At the AMSET without the carriers' screening of phonons (r2SCAN's bands fitted to HSE06's, with spin-orbit coupling) level, CsRh$_5$S$_8$ (space group C2/m) (temperature: 600, bands: hse06, carriers: holes, doping: 19) shows a μ$_p$ at 600 K from AMSET of 10 cm²/Vs, an AMSET hole mobility along the second-best axis at 600 K of 7 cm²/Vs, a relative contribution of polar optical phonons to hole scattering in the pure crystal at 600 K of 94 %, a polar optical phonon scattering rate of holes in the pure crystal at 600 K of 110.7 per ps, an AMSET carrier mobility at a p-type doping level of 10¹⁹ cm⁻³ and T = 600 K of 9 cm²/Vs and an electrical conductivity σ computed with AMSET for 10¹⁹ cm⁻³ hole doping at 600 K of 15 S/cm. At the AMSET without the carriers' screening of phonons (r2SCAN's bands fitted to HSE06's, with spin-orbit coupling) level, Cu$_2$MgO$_4$ (space group I4$_1$/amd) shows a μ$_p$ at 600 K from AMSET of 1 cm²/Vs, a maximum p-type power factor at 600 K from AMSET of 6.9 μW/(cm K²), an AMSET-predicted Seebeck coefficient α at n$_h$ = 10¹⁹ cm⁻³ and T = 600 K of 617 μV K⁻¹, a peak p-type ZT at 600 K with an assumed lattice thermal conductivity of 0.38, an AMSET hole mobility along the second-best axis at 600 K of 1 cm²/Vs and a polar optical phonon scattering rate of holes in the pure crystal at 600 K of 303.2 per ps. At the AMSET without the carriers' screening of phonons (r2SCAN's bands fitted to HSE06's, with spin-orbit coupling) level, Ga$_2$P$_4$Sr$_3$ (space group C2/c) shows a μ$_p$ at 600 K from AMSET of 23 cm²/Vs, a maximum p-type power factor at 600 K from AMSET of 3.9 μW/(cm K²), an AMSET-predicted Seebeck coefficient α at n$_h$ = 10¹⁹ cm⁻³ and T = 600 K of 286 μV K⁻¹, a peak p-type ZT at 600 K with an assumed lattice thermal conductivity of 0.20, an AMSET hole mobility along the second-best axis at 600 K of 13 cm²/Vs and a polar optical phonon scattering rate of holes in the pure crystal at 600 K of 156.6 per ps.